Calculated properties

Tl2CeScSe4 (space group P2/m)
functional: HSE06
calculated band gap Eg: 1.40 eV

Ni4Cu3 (space group I4/mmm), +1.5% biaxial strain in the (001) plane
functional: HISS
calculated band gap Eg: 0.00 eV

Ag₃Sn₅P₆ (space group I4̄3m)
functional: HSEsol
calculated band gap Eg: 0.90 eV

LiAgGa2S4 (space group I-42m), +2.4% biaxial strain in the (001) plane, other dimensions held
functional: evGW0@r2SCAN
calculated band gap Eg: 2.80 eV

HfZr₃Co₄Pt₄In₄ (space group P4̄3m)
functional: PBEsol+SOC
calculated band gap Eg: 0.00 eV

In₄SSeTe₄ (space group Pm)
functional: HSE06+D3(BJ)
calculated band gap Eg: 0.25 eV

BaSrZr₂As₄O₁₆ (space group C2/m), +2.4% [010]/[001] shear strain
functional: HSE06
calculated band gap Eg: 5.51 eV

Rb₂UCl₅F (space group Cm)
functional: HSE06
calculated band gap Eg: 3.39 eV

K2Li2TiSe4 (space group C2/m)
functional: HSE12
calculated band gap Eg: 1.37 eV

Li₃Fe₂RhO₆ (space group C2/m)
functional: HSE06
calculated band gap Eg: 2.95 eV

CaIn₂Se₄ (space group Cccm)
functional: HSE06
calculated band gap Eg: 2.47 eV

Mg₁₈Hg₁₇InS₃₆ (space group C2)
functional: r2SCANh
calculated band gap Eg: 0.00 eV

Ca₂OTe (space group P4/nmm)
functional: r²SCAN
calculated band gap Eg: 2.29 eV

Ba₈NSe₃S₃ (space group R3̄m)
functional: HSE06
calculated band gap Eg: 0.24 eV

Hf₂Te (space group I4/mmm), in the Ti₂Te lattice
functional: LDA
calculated band gap Eg: 0.00 eV

Tb₂SiO₄Se (space group Pbcm)
functional: r²SCAN
remark: 4f levels left out
calculated band gap Eg: 3.17 eV

RbLiU₂Se₅ (space group I4/mcm)
functional: HSE06
calculated band gap Eg: 1.08 eV

BeCdSeTe (space group Pmm2)
functional: HSE06
calculated band gap Eg: 1.83 eV

RbPdH (space group Cmcm)
functional: r²SCAN
calculated band gap Eg: 1.07 eV

C7H13Cl2N (space group P212121)
functional: MS1
calculated band gap Eg: 5.61 eV

ZrSnS₃Se (space group Pmn2₁), ultrathin sheet, 3-layer stack
functional: HSE06+D3
calculated band gap Eg: 0.86 eV

ZnCr2O4 (space group Fd-3m)
functional: r2SCAN+U
calculated band gap Eg: 3.09 eV

PuGa₂ (space group P6/mmm)
functional: HISS
calculated band gap Eg: 0.00 eV

K3ScSb2Se6 (space group C2/m)
functional: HSE06
calculated band gap Eg: 1.81 eV